Calculated properties

- IrSbAs (P21/c): r²SCAN shifted to the HSE06 gap refractive index at 589 nm (along b) 4.70, refractive index at 589 nm (at 39° from a) 4.93, refractive index at 589 nm (at 16° from c) 4.89